Simulation summary

LDA run on TcRuSi2 (Fm-3m) finished: reflectance at 58.4 nm by TDDFT = 35.0 %, reflectance at 30.4 nm by TDDFT = 0.47 %, depth of absorption at 58.4 nm by TDDFT = 7.8 nm, depth of absorption at 30.4 nm by TDDFT = 24.5 nm
r²SCAN run on RuIr4PtBe4 (P4/mmm, no. 123) finished: reflectance at 58.4 nm by TDDFT = 29.7 %, reflectance at 30.4 nm by TDDFT = 1.94 %, depth of absorption at 58.4 nm by TDDFT = 4.9 nm, depth of absorption at 30.4 nm by TDDFT = 16.3 nm